Computed values

## RuZr5 in C2/m, No. 12
r²SCAN results
absorption cross section per unit volume of a small sphere in water from 400 to 700 nm: 13 μm²/μm³
absorption cross section per unit volume of a small sphere in water from 700 to 1350 nm: 4.9 μm²/μm³

## AlTaSc in P4/nmm, No. 129
r²SCAN results
absorption cross section per unit volume of a small sphere in water from 400 to 700 nm: 19 μm²/μm³
absorption cross section per unit volume of a small sphere in water from 700 to 1350 nm: 5.0 μm²/μm³

## GaLiP2Se6 in P-31c, No. 163
r²SCAN+rVV10 shifted to the HSE06 gap results
long-wavelength refractive index: 2.77
optical permittivity ε_opt: 7.67
refractive index at a wavelength of 589 nm: 3.10
birefringence Δn at long wavelengths: 0.443
double refraction for 589 nm light: 0.645
absorption threshold for vertical transitions at α = 1 μm⁻¹: 2.31 eV

## CoCaP4O12 in C2/c, No. 15
r²SCAN+U results
elastic constant C46: -8.1 GPa

## wurtz-kesterite ZnAg2SiS4
r²SCAN+rVV10 results
heat of formation: -0.6 eV/atom

## IrSi/a-Al2O3 gate stack
r²SCAN results
remark: a learned potential made the glass; this method failed a lab check: effective work function on HfO₂
eWF: 4.39 eV

## Ga4AgY5 in P4/mmm, No. 123
r²SCAN results
modulus of rigidity: 35.6 GPa
Young modulus: 91.4 GPa
Poisson's ratio ν: 0.28
crystallographic density D_x: 6.02 g/cm³
hydrostatic bulk modulus: 70.2 GPa
universal elastic anisotropy index: 1.1

## PdPtIn in C2/m
r²SCAN results
shortest Pd–In distance: 2.74 Å
shortest Pd–Pt distance: 2.81 Å
nearest-neighbour Pt–Pt distance: 2.83 Å